{"formula": "P-3m1 hafnium disulfide (0001)/P-6m2 indium monoselenide (0001) interface", "xc": "r2SCAN+rVV10", "work of interfacial separation [J m⁻²]": 0.240, "shortest film–substrate distance [angstrom]": 3.52, "interfacial dipole [eV]": 0.0976}
{"formula": "UFr2F8", "sg": "I4/mmm, No. 139", "xc": "r2SCAN+U", "ΔE_hull [meV/atom]": 0.0, "mass density [g/cm3]": 4.69}
{"formula": "NbGe", "sg": "P213, No. 198", "xc": "r2SCAN", "bulk modulus [GPa]": 170}
{"formula": "Au6CuBa2Si", "sg": "R-3m, No. 166", "xc": "r2SCAN", "interband contribution to ε_2 at 0.5 eV": 43, "interband contribution to ε_2 at 0.75 eV": 31, "interband contribution to ε_2 at 1 eV": 26, "interband contribution to ε_2 at 1.25 eV": 20, "interband contribution to ε_2 at 1.5 eV": 17, "interband contribution to ε_2 at 2 eV": 11}
{"formula": "Re2SCl8", "sg": "C2/m, No. 12", "xc": "r2SCAN+rVV10", "ΔE_hull [meV/atom]": 82, "E_coh [eV/atom]": 3.43, "mass density [g/cm3]": 3.87, "SOC-corrected formation energy [eV/atom]": -0.739}
{"formula": "PdSrBaO3", "sg": "C2/m, No. 12", "xc": "r2SCAN", "elastic constant C46 [GPa]": 4.8}
{"formula": "Fm-3m strontium fluoride (110)/Pmc21 AlInN2(100) [wurtzite (11-20)] interface", "xc": "r2SCAN+rVV10", "work of interfacial separation [J m⁻²]": 1.05, "shortest film–substrate distance [angstrom]": 1.78, "interfacial dipole [eV]": -2.60}
{"formula": "Ga2BeSe4", "sg": "I-4, No. 82", "case": "(100) face", "xc": "r2SCAN+rVV10", "E_surf [J m⁻²]": 0.68}
{"formula": "MoZrO4", "sg": "Cmmm, No. 65", "case": "(100) face", "xc": "r2SCAN", "WF [eV]": 4.14}
{"formula": "YRu2Si2", "sg": "I4/mmm", "xc": "r2SCAN", "interband contribution to ε_2 at 3 eV": 10, "interband contribution to ε_2 at 5 eV": 9.4}
{"formula": "Ir4RhTa5", "sg": "P4/mmm, No. 123", "xc": "r2SCAN", "remark": "metallic, and in good metals electrons carry most of the heat", "bulk/shear modulus ratio": 2.63, "longitudinal speed of sound [km s⁻¹]": 4.82, "S-wave velocity V_S [km s⁻¹]": 2.42, "Debye velocity [km s⁻¹]": 2.71, "Debye temp. [K]": 322, "lower limit of lattice thermal conductivity [W m-1 K-1]": 0.85}
{"formula": "C15H9ClO", "sg": "P21", "xc": "r2SCAN+rVV10", "C 2p orbital occupancy per atom": 2.8, "barycentre of the filled part of the C 2p band referenced to the valence band edge E_v [eV]": -4.97, "H 1s orbital occupancy per atom": 0.7, "barycentre of the filled part of the H 1s band referenced to the valence band edge E_v [eV]": -6.10, "O 2p orbital occupancy per atom": 4.6, "barycentre of the filled part of the O 2p band referenced to the valence band edge E_v [eV]": -3.57}